r2SCAN+rVV10 predicts that Fe2NbSb (Fm-3m) has a unit cell volume of 232.5 Å³ and a number of atoms in the cell of 16.
r²SCAN predicts that m-HfO2 has a volume of the conventional unit cell (Z = 4) of 138.4 Å³.